DFT-r2SCAN predicts that Zr2W4Al3C3 (space group C2/c) has a DOS(EF) of 0.45 per eV per atom.

DFT-r2SCAN gives In₂TeS (space group Pmn2₁) a lowest zone-centre optic mode frequency (negative when imaginary) of 33.96 cm-1, an average high-frequency dielectric constant of 9.776 and a mean long-wavelength refractive index of 3.127.

r²SCAN+U predicts that Li5CuO3 (space group P3m1) has a G of 60 GPa and an elastic modulus of 147 GPa.

r²SCAN+rVV10+SOC predicts that Cl_I in Cs₂ThI₆ (space group P-3m1) (1 in 18) has a calculated maximum gap around the Fermi energy of 3.416 eV and a calculated electronic gap between occupied and empty levels of 3.416 eV.

PET-MAD-S 1.6 (machine-learned potential) gives In₂TiF₆ (space group P-3m1) (remark: doubtful: the cell is unstable against strain in DFT) a K0 of 40 GPa.

RPA@r²SCAN gives Zr2IrNi (space group Amm2) a ΔEf of -0.67 eV per atom.

DFT-r2SCAN gives Mg₃TaPt₄ (space group P4/mmm) (remark: metallic, and in good metals electrons carry most of the heat) a Pugh's ratio B/G of 2.03, a longitudinal sound velocity of 4.33 km s⁻¹, a shear wave velocity of 2.36 km s⁻¹, a Debye sound velocity vD of 2.64 km s⁻¹, a Debye temperature (ΘD) of 314 K and a lower limit of lattice thermal conductivity of 0.80 W m-1 K-1.

DFT-r2SCAN predicts that LaYCo2C2 (space group Cm) has a ρ of 6.12 g/cc, a formation energy with respect to competing phases of 317 meV atom⁻¹ and a cohesive energy of the solid of 5.44 eV per atom.